formula  space group  method  result
Ce5Fe2B6  R-3m  r2SCAN  net magnetic moment μ 0.07 μB/atom
Zn₂AlO₂N  No. 36  r2SCAN  lattice thermal conductivity along the most conductive direction at room temperature (BTE, r2SCAN) 26.60 W m⁻¹ K⁻¹